Ca2PtSnO6 in P2_1/c, Pt-on-Ca antisite defect (Pt_{Ca}), under the most favorable growth conditions for the defect by r²SCAN with HSE06 band edges (remark: further charges may be stable) => formation energy with Fermi level at valence band top (charge +2) 0.14 eV, formation energy with Fermi level at valence band top (charge +1) 1.21 eV, formation energy with Fermi level at valence band top (charge 0) 2.69 eV